DFT results

Formula, Symmetry, System, Functional, Result
Cd2SnSiP4, I-4, "Al-on-Sn substitution, in the growth that favours it most", r²SCAN with HSE06 band edges, formation energy with Fermi level in mid gap 0.12 eV
SrBiO3, C2/m, electrons, HSE06 + spin-orbit coupling, "highest power factor over relaxation time (with a coefficient of at least 100 microvolt per K, 300 K) 2.9 ×10¹⁰ W/(m K² s); highest power factor over relaxation time (with a coefficient of at least 100 microvolt per K, 600 K) 13 ×10¹⁰ W/(m K² s); highest power factor over relaxation time (with a coefficient of at least 100 microvolt per K, 900 K) 33 ×10¹⁰ W/(m K² s)"
Ge5SeS4, C2/m, -, HSE06 + spin-orbit coupling, undoped conductivity over relaxation time (300 K) 0.10 ×10¹⁸ per Ω m s; undoped conductivity over relaxation time (600 K) 1.1 ×10¹⁸ per Ω m s; undoped conductivity over relaxation time (900 K) 3.4 ×10¹⁸ per Ω m s
BiScTe3, P2/m, -, r²SCAN+rVV10, volume 32.7 Å³/atom
AgH4MoNO4, I-4, -, HSE06+D3, lowest optical phonon at the zone centre (negative if imaginary) -103.5 cm⁻¹
ZnAlSn2As4, I-42m, -, r²SCAN+rVV10, bulk modulus 58 GPa
Zr6In2H, Fm-3m, -, r2SCAN, unscreened plasma energy of free electrons 2.95 eV; lowest plasmon 15.73 eV; sunlight absorbed by an opaque piece 41 %; daylight through a 10 nm film 24 %; mean interband ε2 from 800 to 2500 nm 47
Bi2OSe2, Cmc21, -, r2SCAN, refractive indices for light polarised (along a) 3.736; refractive indices for light polarised (along b) 3.479; refractive indices for light polarised (along c) 3.261